{"formula": "Fe4Cu3Pt2", "sg": "Imm2", "xc": "HSE06", "conventional cell volume [Å³]": 239.9, "number of formula units Z": 2}
{"formula": "triclinic Mg2 S5 Se1 Zn4", "sg": "P1, triclinic", "xc": "HSE06", "conventional cell volume (12 atoms) [Å³]": 256.3, "volume per atom [Å³]": 21.36}
{"formula": "tetragonal BaMnZnP2 (barium manganese zinc phosphide)", "sg": "I-4m2, tetragonal", "xc": "r2SCANh", "conventional cell volume (10 atoms) [Å³]": 216.0}
{"formula": "tetragonal TiPd2 intermetallic", "sg": "I4/mmm, tetragonal", "xc": "r²SCAN", "conventional cell volume (6 atoms) [Å³]": 91.38}
{"formula": "Rb2GeCl5Br", "sg": "I4mm", "xc": "HSE06", "conventional cell volume (18 atoms) [Å³]": 539.0}
{"formula": "orthorhombic La2AgCu intermetallic", "sg": "Pmn21, orthorhombic", "xc": "r²SCAN", "conventional cell volume [Å³]": 214.5, "number of formula units Z": 2, "volume per atom [Å³]": 26.82}
{"formula": "orthorhombic BiInO3 (bismuth indium oxide)", "sg": "Pnma, orthorhombic", "xc": "LDA", "conventional cell volume (Z = 4) [Å³]": 270.1}
{"formula": "hexagonal Ti3Co2Cu3 intermetallic", "sg": "P-62m, hexagonal", "xc": "PET-OMat-S (machine-learned potential)", "conventional cell volume [Å³]": 107.8, "number of atoms in the cell": 8, "volume per atom [Å³]": 13.48}
{"formula": "monoclinic Co5Ge (cobalt germanide)", "sg": "C2/m, monoclinic", "xc": "r²SCAN", "conventional cell volume (24 atoms) [Å³]": 267.6, "volume per atom [Å³]": 11.15}
{"formula": "tetragonal Rb3PdF5 (rubidium palladium fluoride)", "sg": "P4bm, tetragonal", "xc": "r²SCAN", "conventional cell volume [Å³]": 354.1, "number of atoms in the cell": 18}
{"formula": "monoclinic Sc4Ni4GaSi3 (scandium nickel gallium silicide)", "sg": "P2/m, monoclinic", "xc": "r²SCAN", "conventional cell volume [Å³]": 170.7, "number of formula units Z": 1}
{"formula": "orthorhombic Cd2 Se1 Te2 Zn1", "sg": "Imm2, orthorhombic", "xc": "PBEsol", "conventional cell volume (Z = 2) [Å³]": 360.7, "volume per atom [Å³]": 30.06}
{"formula": "Zr3Fe2Rh", "sg": "P4/mmm", "xc": "PBEsol", "conventional cell volume (Z = 1) [Å³]": 96.02, "volume per atom [Å³]": 16.00}
{"formula": "tetragonal Li2YLuS4 (lithium yttrium lutetium sulfide)", "sg": "I-4m2, tetragonal", "xc": "SCAN", "conventional cell volume [Å³]": 317.2, "number of formula units Z": 2}
{"formula": "orthorhombic Rh5Ge3 (rhodium germanide)", "sg": "Cmmm, orthorhombic", "xc": "PET-OMat-S (machine-learned potential)", "conventional cell volume [Å³]": 230.1, "number of formula units Z": 2}
{"formula": "tetragonal In3 Na1 Sb2 Te2", "sg": "P-4m2, tetragonal", "xc": "r2SCAN+SOC", "conventional cell volume (8 atoms) [Å³]": 295.7, "volume per atom [Å³]": 36.97}